Task: estimate the PET-OMat-S (machine-learned potential) result for NbHfSi₂As₂ (P4mm).
Answer: heat of formation -0.62 eV per atom

Task: estimate the r²SCAN result for Ni₇V₅ (C2/m).
Answer: cell volume per atom 11.4 Å^3/atom

Q: What does EAM (force field) give for the (110) surface of Fe3CoPt4 (P4/mmm) (7.6 Å film)?
A: The γ_surf is 2.65 J/m^2.

Q: What does r2SCAN+rVV10 give for Fm-3m KBr(100) on F-43m YNiBi(100)?
A: The work of separation is 0.689 J/m^2, the closest atomic contact across the interface is 2.75 Å and the dipole-induced potential shift at the interface is -2.23 eV.

Q: What does r2SCAN+U+rVV10 give for FeNaK₃Cl₆ (C2/m) (remark: elastically unstable)?
A: The second-order elastic constant C11 is 34.5 GPa, the second-order elastic constant C12 is 9.5 GPa, the second-order elastic constant C13 is 7.9 GPa, the second-order elastic constant C22 is 29.3 GPa, the second-order elastic constant C23 is 12.8 GPa and the second-order elastic constant C33 is 32.1 GPa.

Task: estimate the r²SCAN result for a random alloy of Ta0.75Ho0.25B2 (P6/mmm).
Answer: ⟨dNN(Ta–B)⟩ 2.48 Å and ⟨dNN(Ho–B)⟩ 2.52 Å

Task: estimate the r2SCAN+rVV10 result for the CaO(110) (rock salt structure)/Sn(100) interface.
Answer: equilibrium interface separation deq 2.50 Å

Task: estimate the r²SCAN result for the 119Sn Mössbauer spectrum of Ac2MgSnO6 (P21/c).
Answer: isomer shift at Sn nuclei (CaSnO₃ or SnO₂ standard) 0.12 mm/s, tin quadrupole splitting Δ -0.08 mm/s, Vzz(Sn) 0.86 ×10²¹ V/m² and electric field gradient asymmetry η at the tin nucleus 0.95

Task: estimate the DD-RSH-CAM result for AlSCl (P2₁/m).
Answer: theoretical direct band gap 6.775 eV

Q: What does r²SCAN give for Ag₄CuMg₅ (P4/mmm)?
A: The Cu 3d projected DOS at the Fermi level (states/eV per Cu atom) is 0.055 and the Ag 4d projected DOS at the Fermi level (states/eV per Ag atom) is 0.025.

Task: estimate the r2SCAN+rVV10 result for silicon aluminum boron oxynitride glass (Si₀.₅₆Al₀.₂₃B₀.₂₁O₀.₈₉N₀.₅₉₃) (remark: a learned potential made the glass).
Answer: average BEC of Al 2.81 e, average BEC of B 2.05 e, average BEC of N -2.13 e, average BEC of O -1.83 e and average BEC of Si 3.26 e

Task: estimate the r²SCAN result for AlGaBa (Cm).
Answer: imaginary part of the interband dielectric function at 0.5 eV 24, imaginary part of the interband dielectric function at 0.75 eV 24, imaginary part of the interband dielectric function at 1 eV 18, imaginary part of the interband dielectric function at 1.25 eV 18, imaginary part of the interband dielectric function at 1.5 eV 19 and imaginary part of the interband dielectric function at 2 eV 15